Calculated properties

Formula, Symmetry, Method, Result
Mo2Rb3NBr6, "I4/mmm, tetragonal", r2SCAN+U+rVV10, cell volume V (Z = 2) 767.5 Å³; volume per atom 31.98 Å³
Ca4Cu4Sb3As, I4mm, r2SCAN+SOC, cell volume V (24 atoms) 530.3 Å³; volume per atom 22.10 Å³
Os2HfSc, "Fm-3m, cubic", r2SCAN, unit cell volume 267.0 Å³; number of atoms in the cell 16
WTiMo2S8, P-6m2, rVV10, unit cell volume 225.5 Å³; number of formula units Z 1